DFT results

Calculations on CdNi2O4 (#141) with spin-polarised G0W0@HSE06 (with r²SCAN+U's spin-orbit coupling added) yield a conduction-band-edge exchange splitting ΔEex (G₀W₀/HSE06 + SOC) of 0.51 eV, an Eg (HSE06+G0W0+SOC) of 1.86 eV and an E(lowest empty d) − E_CBM (G₀W₀/HSE06 + SOC) of 0.00 eV.